DFT results

Compound	Space group	System	Functional	Remark	Result
Ca$_5$Mn$_8$O$_{13}$	No. 160	-	r²SCAN+U	-	formation energy -2.5 eV per atom
C$_{12}$H$_{12}$CdCl$_2$N$_2$O$_2$	No. 2	V$_{\mathrm{N}}$	DD-RSH-CAM	further charges may be stable	transition level above valence band (+1/0) 2.57 eV; transition level below conduction band (+1/0) 2.39 eV